DFT results

Crystal & Space group & System & Theory & Remark & Result \\
\hline
Zr2ON2 & No. 1 & Co incorporated on the Zr sublattice (CoZr), Wyckoff 1a (0.53, 0.27, 0.33), at the chemical potential limit that most favors the defect & r²SCAN with HSE06 band edges & - & E_f(q = +2, E_F = E_VBM) 3.49 eV; E_f(q = +1, E_F = E_VBM) 3.89 eV; E_f(q = 0, E_F = E_VBM) 4.68 eV; E_f(q = -1, E_F = E_VBM) 5.67 eV; E_f(q = -2, E_F = E_VBM) 7.16 eV; E_f(q = -3, E_F = E_VBM) 9.58 eV \\
SrNiBi3 & No. 31 & - & r²SCAN+rVV10 & - & calculated energy gap 0.00 eV \\
MnGa (001) [P4/mmm] on top of Si3Ge (110) [P-4m2] [diamond structure (100)] & - & - & r²SCAN+rVV10 & - & minimum interfacial distance 2.40 Å \\
largely disordered Zn3Nb on amorphous ZrO2 with 4.5 O/nm² between them & - & - & DFT-r2SCAN & a learned potential made the glass & separated-electrode WF 4.997 eV \\
Nb3Pt2N & No. 213 & - & DFT-r2SCAN & - & shortest Nb–N distance 2.20 Å; Pt–Pt nearest-neighbor distance 2.65 Å \\
cubic yttrium sesquioxide & No. 206 & oxygen–yttrium divacancy (VO–VY) & DFT-HSE06 & the host may rearrange around v_O–v_Y(+3) & magnetic moment (q = +3) 2 μ_B \\
bixbyite diindium trioxide & - & Ga–vacancy defect pair (GaIn–VIn) & DFT-HSE06 & - & complex binding energy (positive = bound) for E_F = E_v + E_g/2 0.42 eV; complex binding energy (positive = bound) for n-type limit, E_F = E_c 0.01 eV; complex binding energy (positive = bound) for neutral pair from neutral constituents 0.42 eV \\
Ba2Ca2As2O & No. 139 & - & r²SCAN0 & - & atomic volume 26.8 A^3/atom \\
TiAl3Cu12 & No. 42 & - & DFT-r2SCAN & - & atomic volume 12.2 A^3/atom \\
SrGe(BO3)2 & No. 148 & - & DFT-r2SCAN & - & r2SCAN band gap without spin-orbit coupling 5.31 eV \\
GeSbP & No. 6 & 600 K & r²SCAN+rVV10 & - & phononic part of the thermal conductivity for heat flow along the crystallographic a axis 3.3 W/(m K); phonon thermal conductivity along b 8.4 W/(m K); κ_lat (c axis) 2.7 W/(m K) \\
Ti2TaNbCu8 & C2/m & -1% biaxial strain in the (010) plane & DFT-r2SCAN & - & lowest zone-centre optic mode frequency (negative when imaginary) 83.56 cm-1 \\
ScCu2Au & I4/mmm & - & DFT-r2SCAN & - & atomic volume 15.1 A^3/atom \\
cesium tetrabromogallate (CsGaBr4) & No. 62 & - & DFT-HSE06 & - & electronic contribution to the dielectric constant 2.88; refractive index n 1.70; birefringence magnitude 0.007; R (below E_g) 0.067; electronic polarizability volume 20.2 Å³ per formula unit \\
monoclinic hafnium(IV) oxide & - & Ba–N defect pair (BaHf–NO) & DFT-HSE06 & the host may rearrange around Ba_Hf–N_O(+3) & magnetic moment (q = +3) 0 μ_B \\
C14H18O8 & No. 4 & - & r²SCAN+rVV10 & - & m_e* (DOS) 13 mₑ; CB effective density of states at 300 K 1.2e+21 cm⁻³; spacing of the two lowest CBs 0.00 eV; m*_DOS,h 15 mₑ; effective DOS N_v (T = 300 K) 1.4e+21 cm⁻³; energy offset between the first and second valence bands 0.00 eV \\
TiVO4 & No. 8 & - & DFT-HSE06 & - & calculated direct band gap 2.81 eV \\
Nb2VW2Mo4 & No. 12 & - & DFT-r2SCAN & - & V quadrupolar coupling magnitude 0.680 MHz; highest V NQR frequency 0.135 MHz; EFG tensor eigenvalue V_zz for W -2.43 ×10²¹ V/m²; quadrupole asymmetry parameter for tungsten 0.15 \\
ordered K1.5Li0.5PbSn & No. 63 & - & DFT-r2SCAN & - & shortest Li–Pb distance 2.94 Å; Sn–Sn nearest-neighbor distance 3.02 Å; shortest K–Pb distance 3.51 Å \\
K3Ta2AsS11 & No. 9 & - & DFT-r2SCAN & - & formation energy -0.98 eV atom⁻¹ \\
Ba2Ag2F7 & No. 12 & - & DFT-r2SCAN & - & formation energy relative to the convex hull 106 meV atom⁻¹; E_coh 4.21 eV atom⁻¹; density 5.49 g cm⁻³ \\
CaY2Pd & No. 123 & - & DFT-r2SCAN & - & EFG tensor eigenvalue V_zz for Ca -1.81 ×10²¹ V/m²; quadrupole asymmetry parameter for calcium 0.00; Ca quadrupolar coupling magnitude 1.79 MHz; highest Ca NQR frequency 0.383 MHz; EFG tensor eigenvalue V_zz for Y 0.45 ×10²¹ V/m²; quadrupole asymmetry parameter for yttrium 0.00 \\
Ag2PSe5 & No. 1 & - & r²SCAN+rVV10 & - & interband imaginary permittivity ε″ at 3 eV 9.6; interband imaginary permittivity ε″ at 5 eV 7.5 \\
Ba2Co9O14 & No. 148 & - & r²SCAN+U & - & formation energy -1.56 eV atom⁻¹ \\